First-principles data

Q: What does HSE give for the (100) surface of Al2MoO6 (space group P42/mnm) (ending in 3 O over Al2Mo, from the bulk band edges)?
A: The surface ionization potential is 8.99 eV.

Task: estimate the r2SCAN with spin–orbit coupling result for Ba2BiRuO6 (space group Fm-3m).
Answer: mL(O) with spins along the c direction 0.003 μ_B and mL(O) with spins along the a direction 0.003 μ_B